Computed values

At the DFT (PBEsol) level, Ta2Nb4As3Sb3 in Cm, No. 8 shows a cell volume (Z = 2) of 454.2 Å³.

At the HSE06+D3 level, InSe in Cm, No. 8 shows a cell volume of 240.5 Å³, a number of atoms in the cell of 8 and a volume per atom of 30.06 Å³.

According to DFT (r2SCAN), LaAuSn in P63/mmc has a cell volume of 323.2 Å³ and a number of atoms in the cell of 12.

According to DFT (r2SCAN), Rb2LaNb2O7 in Cmcm, No. 63 has a cell volume of 728.2 Å³ and a number of formula units Z of 4.

According to r²SCAN+rVV10, CsPaSb2 in R-3m, No. 166 has a cell volume (hexagonal axes, Z = 3) of 472.1 Å³.

At the DFT (r2SCAN) level, Mn3IrN in Pm-3m, No. 221 (remark: doubtful) shows a cell volume of 51.99 Å³, a number of atoms in the cell of 5 and a volume per atom of 10.40 Å³.

According to DFT (r2SCAN), Cu4ZrO4 in P-1 has a cell volume (Z = 8) of 938.2 Å³.

According to DFT (r2SCAN), BaMgF4 in Cmc2_1, No. 36 has a cell volume (24 atoms) of 347.5 Å³.